1. Ruddlesden-Popper K3Zn2F7, F-site O, on the 8g position, fractional coordinates 0, 0.5, 0.09: r²SCAN with HSE06 band edges zero phonon line (electron capture at charge 0) 3.55 eV
2. MgSeO4 (Cmcm), Cu on Mg's site: r²SCAN with HSE06 band edges zero phonon line (hole capture at charge -1) 3.83 eV, relaxation energy (hole capture at charge -1) 0.66 eV, mean phonon energy (hole capture at charge -1) 77 meV, lower bound on the Huang Rhys factor (hole capture at charge -1) 8.5, classical barrier to nonradiative capture (hole capture at charge -1) 3.82 eV, emission peak if radiative (hole capture at charge -1) 3.18 eV
3. wolframite-type ScTaO4, missing O atom, on the 4g position, fractional coordinates 0.28, 0.39, 0.06: HSE06 hybrid DFT (remark: further charges may be stable) zero phonon line (hole capture at charge +1) 3.80 eV, relaxation energy (hole capture at charge +1) 1.28 eV, mean phonon energy (hole capture at charge +1) 56 meV, lower bound on the Huang Rhys factor (hole capture at charge +1) 23.1, classical barrier to nonradiative capture (hole capture at charge +1) 1.24 eV, emission peak if radiative (hole capture at charge +1) 2.52 eV
4. Rb2WO4 (C2/m), interstitial Rb: r²SCAN with HSE06 band edges (remark: further charges may be stable) zero phonon line (hole capture at charge 0) 4.73 eV, relaxation energy (hole capture at charge 0) 1.47 eV, mean phonon energy (hole capture at charge 0) 61 meV, lower bound on the Huang Rhys factor (hole capture at charge 0) 24.3, classical barrier to nonradiative capture (hole capture at charge 0) 1.80 eV, emission peak if radiative (hole capture at charge 0) 3.26 eV
5. PrOBr (P4/nmm, #129), Br self-interstitial: r²SCAN+rVV10 with HSE06 band edges zero phonon line (electron capture at charge 0) 3.39 eV, relaxation energy (electron capture at charge 0) 1.14 eV, mean phonon energy (electron capture at charge 0) 24 meV, classical barrier to nonradiative capture (electron capture at charge 0) 1.12 eV, emission peak if radiative (electron capture at charge 0) 2.25 eV, emission width at 300 K (electron capture at charge 0) 0.59 eV
6. SrMoN3 (P1, #1), missing Sr atom, at (0.06, 0.54, 0.47), Wyckoff 1a: r²SCAN with HSE06 band edges (remark: further charges may be stable) zero phonon line (hole capture at charge -2) 1.03 eV
7. BaY2O4 (Pnma, #62), Ba self-interstitial: HSE06 hybrid DFT (remark: further charges may be stable) zero phonon line (hole capture at charge +1) 4.45 eV, relaxation energy (hole capture at charge +1) 0.71 eV, mean phonon energy (hole capture at charge +1) 50 meV, classical barrier to nonradiative capture (hole capture at charge +1) 4.98 eV, emission peak if radiative (hole capture at charge +1) 3.75 eV, emission width at 300 K (hole capture at charge +1) 0.51 eV
8. HgCd2Se3 (Cc, #9), Se self-interstitial: r²SCAN+rVV10 with HSE06 band edges zero phonon line (electron capture at charge +1) 0.53 eV, relaxation energy (electron capture at charge +1) 0.43 eV
9. Ta3SBr7 (Cm, #8), Br-site O, site multiplicity 4, Wyckoff letter b, coordinates 0.18, 0.25, 0.27: r²SCAN+rVV10 with HSE06 band edges zero phonon line (hole capture at charge -1) 1.25 eV, relaxation energy (hole capture at charge -1) 0.29 eV, mean phonon energy (hole capture at charge -1) 39 meV, lower bound on the Huang Rhys factor (hole capture at charge -1) 7.3, classical barrier to nonradiative capture (hole capture at charge -1) 0.81 eV, emission peak if radiative (hole capture at charge -1) 0.97 eV
10. SrCuScS3 (Cmcm, #63), missing S atom, 8f lattice site located at 0, 0.37, 0.56: r²SCAN with HSE06 band edges (remark: further charges may be stable) zero phonon line (hole capture at charge +1) 1.05 eV, relaxation energy (hole capture at charge +1) 0.64 eV, mean phonon energy (hole capture at charge +1) 23 meV, lower bound on the Huang Rhys factor (hole capture at charge +1) 27.5, classical barrier to nonradiative capture (hole capture at charge +1) 0.07 eV
11. KGeO(PO4) (Pna21), V on Ge's site, site 4a at 0.13 0.5 0.56: r²SCAN with HSE06 band edges (remark: further charges may be stable) zero phonon line (electron capture at charge +1) 3.30 eV, relaxation energy (electron capture at charge +1) 0.97 eV, mean phonon energy (electron capture at charge +1) 98 meV, lower bound on the Huang Rhys factor (electron capture at charge +1) 9.9, classical barrier to nonradiative capture (electron capture at charge +1) 1.40 eV, emission peak if radiative (electron capture at charge +1) 2.33 eV
12. ZnWO4 (P2/c), interstitial Zn: r²SCAN with HSE06 band edges (remark: further charges may be stable) zero phonon line (hole capture at charge +1) 3.57 eV, relaxation energy (hole capture at charge +1) 0.41 eV, mean phonon energy (hole capture at charge +1) 76 meV, lower bound on the Huang Rhys factor (hole capture at charge +1) 5.4, classical barrier to nonradiative capture (hole capture at charge +1) 6.12 eV, emission peak if radiative (hole capture at charge +1) 3.16 eV